| compound | symmetry | theory | result |
|---|---|---|---|
| SnGa4Te7 | Pc | DFT (r2SCAN) | volume of the unit cell (Z = 2) 828.0 Å³ |
| TaO(PO4) | Cmcm | DFT (r2SCAN) | unit cell volume (28 atoms) 415.2 Å³ |
| Sc2H2O | P-3m1 | DFT (r2SCAN) | unit-cell volume 47.80 Å³; number of atoms in the cell 5 |
| MgGeS2 | R-3m | r2SCAN+rVV10 | unit-cell volume (hexagonal axes, Z = 3) 226.1 Å³ |
| ordered Sr2ZnSb0.5As0.5Bi | Cm | DFT (r2SCAN) | cell volume V 649.6 Å³; number of atoms in the cell 20 |
| Zr2GeN | P6_3/mmc | r2SCAN+SOC | unit-cell volume 126.9 Å³; number of formula units Z 2 |
| Hf3SnO8 | C2/m | DFT (PBEsol) | cell volume 298.3 Å³; number of formula units Z 2 |
| RbPbNbO4 (rubidium lead niobium oxide) | P2_1/m | DFT (r2SCAN) | conventional cell volume (Z = 2) 310.0 Å³; volume per atom 22.14 Å³ |
| Y2W3O12 (yttrium tungsten oxide) | P2_1/c | DFT (r2SCAN) | cell volume V (68 atoms) 891.5 Å³ |
| YScInN3 (yttrium scandium indium nitride) | P3m1 | r2SCAN+D3(BJ) | volume of the conventional unit cell 76.32 Å³; number of atoms in the cell 6 |
| ordered Cd0.25Zn0.75SnN2 | P-4 | r2SCAN+rVV10 | volume of the conventional unit cell 221.9 Å³; number of atoms in the cell 16; volume per atom 13.87 Å³ |
| Ba3Te2O9 | R-3c | hybrid DFT (HSE06) | unit cell volume (hexagonal axes) 1294 Å³; number of atoms in the cell 84 |
| AgHg2GaSe4 (silver mercury gallium selenide) | I-42m | hybrid DFT (HSE06) | cell volume (16 atoms) 436.2 Å³ |
| SbS | I4_1/a | r2SCAN+rVV10 | cell volume V 1159 Å³; number of atoms in the cell 32; volume per atom 36.23 Å³ |
| In6AlAs2P5 | Cm | DFT (r2SCAN) | volume of the conventional unit cell 717.6 Å³; number of formula units Z 2; volume per atom 25.63 Å³ |
| Gd-Rh-Zn compound GdRhZn4 | F-43m | r2SCAN+rVV10 | cell volume (24 atoms) 370.8 Å³; volume per atom 15.45 Å³ |
| ScZrRhCu | F-43m | hybrid DFT (HSE06) | unit-cell volume 276.3 Å³; number of atoms in the cell 16 |
| ScGa2CrSe6 (scandium gallium chromium selenide) | R-3m | r2SCAN+rVV10 | unit cell volume (hexagonal axes) 676.5 Å³; number of atoms in the cell 30 |
| Pt-Ag-Cu compound PtAgCu | P3m1 | DFT (r2SCAN) | unit cell volume (3 atoms) 44.07 Å³ |
| SnSi3 | P-4m2 | SevenNet-0 (machine-learned potential) | unit-cell volume 93.08 Å³; number of formula units Z 1 |
| In2Te3 (indium telluride) | I4_1md | PET-OMat-S (machine-learned potential) | unit cell volume (Z = 4) 882.1 Å³; volume per atom 44.10 Å³ |
| Hf-Zr-In compound HfZrIn | P4/nmm | r2SCAN+SOC | unit-cell volume 138.6 Å³; number of formula units Z 2; volume per atom 23.10 Å³ |
| ZnCdSe2 (zinc cadmium selenide) | Cm | r2SCAN+SOC | cell volume 410.6 Å³; number of formula units Z 4 |
| Hf2InC | R3m | PET-OMAD-S (machine-learned potential) | cell volume (hexagonal axes, Z = 3) 207.2 Å³ |